Formula  Space group  Method  Result
C8H16Cl2O2Pt  C2/c, No. 15  r²SCAN+rVV10  electron effective mass for density of states calculations 11 mₑ; conduction-band effective DOS at 300 K 9.7e+20 per cm³; energy offset of the second conduction band from the first 0.00 eV; mh* 23 mₑ; effective hole mass for density of states calculations 13 mₑ; effective density of states in the valence band at 300 K 1.2e+21 per cm³
CsSrBrCl2  P4/mmm, No. 123  r²SCAN+rVV10  electron effective mass for density of states calculations 0.40 mₑ; conduction-band effective DOS at 300 K 6.3e+18 per cm³; energy offset of the second conduction band from the first 0.65 eV; mh* 2.5 mₑ; effective hole mass for density of states calculations 5.6 mₑ; effective density of states in the valence band at 300 K 3.3e+20 per cm³
Li2ThSb2  P-3m1, No. 164  r²SCAN+rVV10  electron effective mass for density of states calculations 1.4 mₑ; conduction-band effective DOS at 300 K 4.3e+19 per cm³; energy offset of the second conduction band from the first 0.92 eV; mh* 0.51 mₑ; effective hole mass for density of states calculations 1.2 mₑ; effective density of states in the valence band at 300 K 3.1e+19 per cm³
RbNdIn2I6  R3  r²SCAN+rVV10  electron effective mass for density of states calculations 4.9 mₑ; conduction-band effective DOS at 300 K 2.7e+20 per cm³; energy offset of the second conduction band from the first 0.00 eV; mh* 0.84 mₑ; effective hole mass for density of states calculations 0.80 mₑ; effective density of states in the valence band at 300 K 1.8e+19 per cm³
KTlTeSe4  Cm, No. 8  r²SCAN+rVV10  electron effective mass for density of states calculations 0.64 mₑ; conduction-band effective DOS at 300 K 1.3e+19 per cm³; energy offset of the second conduction band from the first 0.92 eV; mh* 0.73 mₑ; effective hole mass for density of states calculations 2.2 mₑ; effective density of states in the valence band at 300 K 8.4e+19 per cm³
Ag8SnSe6  Pmn21  r2SCAN  electron effective mass for density of states calculations 0.089 mₑ; conduction-band effective DOS at 300 K 6.7e+17 per cm³; energy offset of the second conduction band from the first 0.84 eV; mh* 2.0 mₑ; effective hole mass for density of states calculations 3.4 mₑ; effective density of states in the valence band at 300 K 1.6e+20 per cm³
NaSb  P21/c  r²SCAN+rVV10  electron effective mass for density of states calculations 0.55 mₑ; conduction-band effective DOS at 300 K 1e+19 per cm³; energy offset of the second conduction band from the first 0.41 eV; mh* 0.81 mₑ; effective hole mass for density of states calculations 1.8 mₑ; effective density of states in the valence band at 300 K 5.8e+19 per cm³
BaCa2BiAs  P4mm, No. 99  r²SCAN+rVV10  electron effective mass for density of states calculations 0.25 mₑ; conduction-band effective DOS at 300 K 3.2e+18 per cm³; energy offset of the second conduction band from the first 0.06 eV; mh* 1.4 mₑ; effective hole mass for density of states calculations 2.3 mₑ; effective density of states in the valence band at 300 K 8.8e+19 per cm³
K2Na4Be2O5  P42/mnm, No. 136  r2SCAN  electron effective mass for density of states calculations 0.45 mₑ; conduction-band effective DOS at 300 K 7.5e+18 per cm³; energy offset of the second conduction band from the first 1.28 eV; mh* 9.0 mₑ; effective hole mass for density of states calculations 21 mₑ; effective density of states in the valence band at 300 K 2.4e+21 per cm³
ordered SrTe0.5Se2.5  P21212, No. 18  r²SCAN+rVV10  electron effective mass for density of states calculations 0.96 mₑ; conduction-band effective DOS at 300 K 2.4e+19 per cm³; energy offset of the second conduction band from the first 0.00 eV; mh* 0.85 mₑ; effective hole mass for density of states calculations 2.6 mₑ; effective density of states in the valence band at 300 K 1e+20 per cm³
Cs2SnSbH  P21/m  r²SCAN+rVV10  electron effective mass for density of states calculations 0.63 mₑ; conduction-band effective DOS at 300 K 1.2e+19 per cm³; energy offset of the second conduction band from the first 0.41 eV; mh* 0.72 mₑ; effective hole mass for density of states calculations 1.3 mₑ; effective density of states in the valence band at 300 K 3.6e+19 per cm³
C7H5ClN2O3  P21/c, No. 14  r²SCAN+rVV10  electron effective mass for density of states calculations 17 mₑ; conduction-band effective DOS at 300 K 1.8e+21 per cm³; energy offset of the second conduction band from the first 0.00 eV; mh* 11 mₑ; effective hole mass for density of states calculations 12 mₑ; effective density of states in the valence band at 300 K 1.1e+21 per cm³
TaO(AsO4)  P4/n, No. 85  r2SCAN  electron effective mass for density of states calculations 0.99 mₑ; conduction-band effective DOS at 300 K 2.5e+19 per cm³; energy offset of the second conduction band from the first 0.51 eV; mh* 4.0 mₑ; effective hole mass for density of states calculations 11 mₑ; effective density of states in the valence band at 300 K 8.9e+20 per cm³
C15H12MoN2O6  P-1, No. 2  r²SCAN+rVV10  electron effective mass for density of states calculations 13 mₑ; conduction-band effective DOS at 300 K 1.1e+21 per cm³; energy offset of the second conduction band from the first 0.17 eV; mh* 1.8 mₑ; effective hole mass for density of states calculations 2.5 mₑ; effective density of states in the valence band at 300 K 9.7e+19 per cm³
MnAlGeO5  Pnnm  r²SCAN+U  electron effective mass for density of states calculations 7.8 mₑ; conduction-band effective DOS at 300 K 5.5e+20 per cm³; energy distance to the next-lowest conduction band with the same spin orientation 0.00 eV; mh* 2.9 mₑ; effective hole mass for density of states calculations 3.4 mₑ; effective density of states in the valence band at 300 K 1.6e+20 per cm³
K3Pu2SbTe6  C2/m, No. 12  r²SCAN+rVV10  electron effective mass for density of states calculations 9.5 mₑ; conduction-band effective DOS at 300 K 7.3e+20 per cm³; energy distance to the next-lowest conduction band with the same spin orientation 0.04 eV; mh* 4.1 mₑ; effective hole mass for density of states calculations 3.2 mₑ; effective density of states in the valence band at 300 K 1.5e+20 per cm³
BaGe7P12  R-3, No. 148  r2SCAN  electron effective mass for density of states calculations 3.8 mₑ; conduction-band effective DOS at 300 K 1.9e+20 per cm³; energy offset of the second conduction band from the first 0.19 eV; mh* 0.56 mₑ; effective hole mass for density of states calculations 1.2 mₑ; effective density of states in the valence band at 300 K 3.1e+19 per cm³
Cu3SbSe3  Pnma  r2SCAN  electron effective mass for density of states calculations 3.2 mₑ; conduction-band effective DOS at 300 K 1.4e+20 per cm³; energy offset of the second conduction band from the first 0.00 eV; mh* 0.62 mₑ; effective hole mass for density of states calculations 0.72 mₑ; effective density of states in the valence band at 300 K 1.5e+19 per cm³
Na2SeI6  R-3, No. 148  r²SCAN+rVV10  electron effective mass for density of states calculations 5.6 mₑ; conduction-band effective DOS at 300 K 3.3e+20 per cm³; energy offset of the second conduction band from the first 0.00 eV; mh* 2.3 mₑ; effective hole mass for density of states calculations 9.5 mₑ; effective density of states in the valence band at 300 K 7.3e+20 per cm³
Co3Mn3V2O16  P1  r²SCAN+U  electron effective mass for density of states calculations 13 mₑ; conduction-band effective DOS at 300 K 1.1e+21 per cm³; energy distance to the next-lowest conduction band with the same spin orientation 0.05 eV; separation between the spin-up and spin-down conduction band minima 0.05 eV; mh* 8.7 mₑ; effective hole mass for density of states calculations 7.6 mₑ
LiBaSbS3  Pbam  r²SCAN+rVV10  electron effective mass for density of states calculations 0.80 mₑ; conduction-band effective DOS at 300 K 1.8e+19 per cm³; energy offset of the second conduction band from the first 0.00 eV; mh* 1.8 mₑ; effective hole mass for density of states calculations 2.2 mₑ; effective density of states in the valence band at 300 K 8e+19 per cm³
K2PdBr4Cl2  C2/m, No. 12  r²SCAN+rVV10  electron effective mass for density of states calculations 1.1 mₑ; conduction-band effective DOS at 300 K 2.8e+19 per cm³; energy offset of the second conduction band from the first 0.89 eV; mh* 1.2 mₑ; effective hole mass for density of states calculations 2.2 mₑ; effective density of states in the valence band at 300 K 8.3e+19 per cm³
CuAu-ordered GaSb0.5As0.5  P-4m2, No. 115  r²SCAN+rVV10  electron effective mass for density of states calculations 0.038 mₑ; conduction-band effective DOS at 300 K 1.9e+17 per cm³; energy offset of the second conduction band from the first 0.95 eV; mh* 0.27 mₑ; effective hole mass for density of states calculations 0.69 mₑ; effective density of states in the valence band at 300 K 1.4e+19 per cm³
gallium(III) selenide (Ga2Se3)  P6122, No. 178  r²SCAN+rVV10  electron effective mass for density of states calculations 0.18 mₑ; conduction-band effective DOS at 300 K 1.9e+18 per cm³; energy offset of the second conduction band from the first 0.10 eV; mh* 0.96 mₑ; effective hole mass for density of states calculations 1.0 mₑ; effective density of states in the valence band at 300 K 2.5e+19 per cm³
K3LiHf2S6  C2/m, No. 12  r2SCAN  electron effective mass for density of states calculations 1.3 mₑ; conduction-band effective DOS at 300 K 3.6e+19 per cm³; energy offset of the second conduction band from the first 0.14 eV; mh* 1.0 mₑ; effective hole mass for density of states calculations 1.9 mₑ; effective density of states in the valence band at 300 K 6.5e+19 per cm³
Rb2NpF7  C2/c, No. 15  r2SCAN  electron effective mass for density of states calculations 14 mₑ; conduction-band effective DOS at 300 K 1.3e+21 per cm³; energy distance to the next-lowest conduction band with the same spin orientation 0.00 eV; separation between the spin-up and spin-down conduction band minima 1.00 eV; effective hole mass for density of states calculations 16 mₑ; effective density of states in the valence band at 300 K 1.6e+21 per cm³
Fr2NaHoCl6  Fm-3m, No. 225  r²SCAN+rVV10  electron effective mass for density of states calculations 3.9 mₑ; conduction-band effective DOS at 300 K 1.9e+20 per cm³; energy offset of the second conduction band from the first 0.00 eV; mh* 2.5 mₑ; effective hole mass for density of states calculations 9.6 mₑ; effective density of states in the valence band at 300 K 7.4e+20 per cm³
Hf2(CN2)N2  P-3m1, No. 164  r2SCAN  electron effective mass for density of states calculations 1.8 mₑ; conduction-band effective DOS at 300 K 5.9e+19 per cm³; energy offset of the second conduction band from the first 1.14 eV; mh* 1.4 mₑ; effective hole mass for density of states calculations 4.1 mₑ; effective density of states in the valence band at 300 K 2.1e+20 per cm³
BiTa3O9  P21/m, No. 11  r2SCAN  electron effective mass for density of states calculations 1.4 mₑ; conduction-band effective DOS at 300 K 4.1e+19 per cm³; energy offset of the second conduction band from the first 0.08 eV; mh* 2.2 mₑ; effective hole mass for density of states calculations 3.7 mₑ; effective density of states in the valence band at 300 K 1.8e+20 per cm³
C4H7InO5  Cmcm, No. 63  r²SCAN+rVV10  electron effective mass for density of states calculations 0.80 mₑ; conduction-band effective DOS at 300 K 1.8e+19 per cm³; energy offset of the second conduction band from the first 0.41 eV; mh* 4.9 mₑ; effective hole mass for density of states calculations 4.2 mₑ; effective density of states in the valence band at 300 K 2.1e+20 per cm³
Y2MnNpO8  C2/m  r2SCAN  electron effective mass for density of states calculations 29 mₑ; conduction-band effective DOS at 300 K 3.9e+21 per cm³; energy distance to the next-lowest conduction band with the same spin orientation 0.03 eV; mh* 5.4 mₑ; effective hole mass for density of states calculations 8.4 mₑ; effective density of states in the valence band at 300 K 6.1e+20 per cm³
Li3Y2AlS6  C2/m  r2SCAN  electron effective mass for density of states calculations 0.98 mₑ; conduction-band effective DOS at 300 K 2.4e+19 per cm³; energy offset of the second conduction band from the first 0.74 eV; mh* 1.1 mₑ; effective hole mass for density of states calculations 3.3 mₑ; effective density of states in the valence band at 300 K 1.5e+20 per cm³